DFT results

Calculations on F1 P1 Sr1 Zn1 [P4/nmm, #129] with r2SCAN yield a high-frequency dielectric constant ε$_∞$ of 6.24, a lattice contribution to the permittivity ε$_{latt}$ of 8.83, a refractive index of 2.50, a refractive index anisotropy (Δn) of 0.596, a below-bandgap Fresnel reflectance of 0.183 and an electronic dipole polarizability of 11.0 Å³ per formula unit. Calculations on B1 Ba3 P1 S7 [Pnma, #62] with HSE06 yield a high-frequency dielectric constant ε$_∞$ of 4.43, a refractive index of 2.10, a refractive index anisotropy (Δn) of 0.111, a below-bandgap Fresnel reflectance of 0.127 and an electronic dipole polarizability of 39.0 Å³ per formula unit. With r2SCAN+U and HSE06, we obtain for BaFe(CO3)2 [P-1] (remark: has imaginary modes) a high-frequency dielectric constant ε$_∞$ of 2.87, a refractive index of 1.69, a refractive index anisotropy (Δn) of 0.195, a below-bandgap Fresnel reflectance of 0.066, an electronic dipole polarizability of 11.6 Å³ per formula unit and a maximum polar LO phonon wavenumber of 1577 1/cm. With r2SCAN, we obtain for ZnSO4 [Pnma] (remark: has imaginary modes) a high-frequency dielectric constant ε$_∞$ of 2.86, a refractive index of 1.69, a refractive index anisotropy (Δn) of 0.015, a below-bandgap Fresnel reflectance of 0.066, an electronic dipole polarizability of 6.26 Å³ per formula unit and a maximum polar LO phonon wavenumber of 1249 1/cm. Experimentally, it has a refractive index of 1.669 (zinkosite, at 589 nm). With HSEsol, we obtain for Ca1 O6 Ta2 [Pnma, #62] a high-frequency dielectric constant ε$_∞$ of 4.30. Calculations on As1 Ge1 Te1 [Pnna, #52] with r2SCAN and r2SCAN+rVV10 yield a high-frequency dielectric constant ε$_∞$ of 10.3, a lattice contribution to the permittivity ε$_{latt}$ of 1.90, a refractive index of 3.21, a refractive index anisotropy (Δn) of 0.433, a below-bandgap Fresnel reflectance of 0.276 and an electronic dipole polarizability of 16.0 Å³ per formula unit. Calculations on Ni1 O2 [P6$_3$mc, #186] with r2SCAN+U and r2SCAN+U+rVV10 yield a high-frequency dielectric constant ε$_∞$ of 9.70, a lattice contribution to the permittivity ε$_{latt}$ of 2.92, a refractive index of 3.12, a refractive index anisotropy (Δn) of 1.493, a below-bandgap Fresnel reflectance of 0.264 and an electronic dipole polarizability of 5.13 Å³ per formula unit. With r2SCAN, we obtain for BaTaO2N [P4/mmm] (remark: has imaginary modes) a high-frequency dielectric constant ε$_∞$ of 8.12, a refractive index of 2.85, a refractive index anisotropy (Δn) of 0.919, a below-bandgap Fresnel reflectance of 0.231, an electronic dipole polarizability of 11.6 Å³ per formula unit and a maximum polar LO phonon wavenumber of 739 1/cm. With HSE06, we obtain for O2 Sr1 Zn1 [P3$_1$21, #152] a high-frequency dielectric constant ε$_∞$ of 3.39, a refractive index of 1.84, a refractive index anisotropy (Δn) of 0.004, a below-bandgap Fresnel reflectance of 0.087 and an electronic dipole polarizability of 6.42 Å³ per formula unit. Calculations on phenakite-type Li$_2$SeO$_4$ with r2SCAN yield a high-frequency dielectric constant ε$_∞$ of 2.44, a lattice contribution to the permittivity ε$_{latt}$ of 2.46, a refractive index of 1.56, a refractive index anisotropy (Δn) of 0.008, a below-bandgap Fresnel reflectance of 0.048 and an electronic dipole polarizability of 6.74 Å³ per formula unit. Calculations on NbP2S6 [P1] with r2SCAN+rVV10 and HSE06 yield a high-frequency dielectric constant ε$_∞$ of 6.74, a lattice contribution to the permittivity ε$_{latt}$ of 5.95, a refractive index of 2.60, a refractive index anisotropy (Δn) of 0.577, a below-bandgap Fresnel reflectance of 0.197 and an electronic dipole polarizability of 31.4 Å³ per formula unit. Calculations on Te1 Zn1 with r2SCAN and r2SCAN+rVV10 yield a high-frequency dielectric constant ε$_∞$ of 7.83, a lattice contribution to the permittivity ε$_{latt}$ of 2.48, a refractive index of 2.80, a refractive index anisotropy (Δn) of 0.000, a below-bandgap Fresnel reflectance of 0.224 and an electronic dipole polarizability of 9.33 Å³ per formula unit. Experimentally, it has an electronic permittivity of 7.3 (cubic, 300 K) and a refractive index of 2.8 (zincblende, at 1030 nm). Calculations on F10 Rb1 Sm3 [Fm$\bar{3}$m, #225] with HSE06 yield a high-frequency dielectric constant ε$_∞$ of 2.31, a refractive index of 1.52, a refractive index anisotropy (Δn) of 0.000, a below-bandgap Fresnel reflectance of 0.043 and an electronic dipole polarizability of 15.2 Å³ per formula unit. Calculations on ZnGaON [Pca21] with r2SCAN yield a high-frequency dielectric constant ε$_∞$ of 4.84, a lattice contribution to the permittivity ε$_{latt}$ of 4.86, a refractive index of 2.20, a refractive index anisotropy (Δn) of 0.061, a below-bandgap Fresnel reflectance of 0.141 and an electronic dipole polarizability of 6.22 Å³ per formula unit. Calculations on Sc1 Se2 Tl1 [R$\bar{3}$m, #166] with HSE06 yield a high-frequency dielectric constant ε$_∞$ of 8.39, a refractive index of 2.90, a refractive index anisotropy (Δn) of 0.193, a below-bandgap Fresnel reflectance of 0.237 and an electronic dipole polarizability of 17.4 Å³ per formula unit. With r2SCAN and r2SCAN+rVV10, we obtain for Hg1 Sn1 Te4 Tl2 [I$\bar{4}$2m, #121] a high-frequency dielectric constant ε$_∞$ of 13.6, a lattice contribution to the permittivity ε$_{latt}$ of 18.0, a refractive index of 3.69, a refractive index anisotropy (Δn) of 0.313, a below-bandgap Fresnel reflectance of 0.329 and an electronic dipole polarizability of 50.2 Å³ per formula unit.